Simulation summary

Calculations on CuGaTe2 [Pm] (-0.8% biaxial strain in the (001) plane) with r²SCAN+D3(BJ) yield a distance from Ga to its farthest first-shell neighbor of 2.707 Å and a strain component in the direction normal to (001) of 0.838 %.

Calculations on Se2S [P21] with r2SCAN meta-GGA yield a powder SHG coefficient of 27.1 pm/V, a maximum second-order NLO coefficient d for co-polarized fundamental and SH waves of 44.1 pm/V and a Miller's delta of 0.094 pm/V.

With HSE06 hybrid DFT, we obtain for Ti3RhAl3Sn2 [P-62m] a calculated band gap of 0.00 eV.

Calculations on Pd and Si on each other's sites in LaPd2Si2 [I4/mmm] (charge: 0) with r2SCAN meta-GGA yield a ΔE for site exchange of a nearby atom pair of 1.19 eV.

With r2SCAN meta-GGA, we obtain for In5Pt2Sr [Immm, No. 71] a reflectivity at 450 nm of 59 %, a reflectivity at 550 nm of 63 %, a reflectivity at 633 nm of 66 % and a reflectivity at 650 nm of 66 %.

With r²SCAN+rVV10, corrected for spin-orbit coupling, we obtain for Lu5Sn3 [P6_3/mcm, No. 193] an enthalpy of formation of -0.78 eV per atom.

With r2SCAN meta-GGA, we obtain for a (0 0 1)-oriented surface of Hf2MgO5 [Cmcm, No. 63] (outermost layer O, subsurface HfO, from the bulk band edges) a VBM depth below vacuum of 6.72 eV.

Calculations on AgLaMo2O8 [P-3m1, No. 164] with r2SCAN meta-GGA yield an average Bader volume of Ag of 19.1 Å^3, an average Bader volume of La of 19.9 Å^3, an average Bader volume of Mo of 11.2 Å^3 and an average Bader volume of O of 18.0 Å^3.

With r2SCAN meta-GGA, we obtain for BiCrO4F [C2/m] an elastic tensor component C11 of 72.6 GPa, an elastic tensor component C12 of 23.2 GPa, an elastic tensor component C13 of 40.2 GPa, an elastic tensor component C22 of 167 GPa, an elastic tensor component C23 of 25.6 GPa and an elastic tensor component C33 of 105 GPa.

With HSE06 hybrid DFT, we obtain for Cd3Hg2S4Se [R3m, No. 160] an atomic volume of 26.4 Å^3/atom.

With r²SCAN + SOC, we obtain for electrons as charge carriers in SeZn a maximum PF/τ at 300 K of 1.4 ×10¹⁰ W/(m K² s), a maximum PF/τ at 600 K of 3.9 ×10¹⁰ W/(m K² s) and a maximum PF/τ at 900 K of 6.9 ×10¹⁰ W/(m K² s).

With DFT (PBEsol), we obtain for AgAl4CoRu3 [Fmm2, No. 42] ((001) biaxial strain, ε = +3.6%) an atomic volume of 14.0 Å^3/atom.